## AgScSe2 in P212121
r2SCAN results
hull distance: 18 meV atom⁻¹
cohesion energy: 4.25 eV/atom
mass density: 5.78 g/cc
expt.: density 5.33 g/cm³ (orthorhombic, AgErSe2 type, X-ray density)

## Rb5CoO2Se in P4/mmm
r²SCAN+rVV10 results
hull distance: 0.0 meV atom⁻¹
cohesion energy: 3.18 eV/atom
mass density: 3.60 g/cc

## Ba1 Cl8 Pb2 Tl1 in Pmmm
r²SCAN+rVV10 results
hull distance: 89 meV atom⁻¹
cohesion energy: 3.44 eV/atom
mass density: 4.99 g/cc
formation energy per atom including spin-orbit coupling: -1.595 eV/atom

## Ca2 Ga1 O6 Ru1 in P21/c
r2SCAN results
hull distance: 0.0 meV atom⁻¹
cohesion energy: 5.34 eV/atom
mass density: 5.18 g/cc

## Ag3 Li1 O8 Pd3 in C2/m
r2SCAN results
hull distance: 53 meV atom⁻¹
cohesion energy: 3.57 eV/atom
mass density: 6.61 g/cc

## Cs1 O8 Pd1 S2 in C2/m
r2SCAN results
hull distance: 0.0 meV atom⁻¹
cohesion energy: 4.17 eV/atom
mass density: 3.77 g/cc

## Cs2 Sc1 Se4 Y1 in P-3m1
r²SCAN+rVV10 results
hull distance: 8 meV atom⁻¹
cohesion energy: 4.56 eV/atom
mass density: 4.90 g/cc

## As1 O6 Sr1 V1 in P-31c
r2SCAN results
hull distance: 58 meV atom⁻¹
cohesion energy: 5.25 eV/atom
mass density: 4.51 g/cc

## Cd1 F4 Li1 Na1 in Imma
r2SCAN results
hull distance: 68 meV atom⁻¹
cohesion energy: 3.78 eV/atom
mass density: 3.96 g/cc

## Ba1 O6 Ti4 in Pmm2
r²SCAN+U results
hull distance: 62 meV atom⁻¹
mass density: 5.26 g/cc

## Cl2 Ge1 O1 in Pnna
r²SCAN+rVV10 results
hull distance: 79 meV atom⁻¹
cohesion energy: 3.74 eV/atom
mass density: 2.63 g/cc

## Ca2 F8 Mo1 in C2/m
r²SCAN+U results
hull distance: 71 meV atom⁻¹
mass density: 3.39 g/cc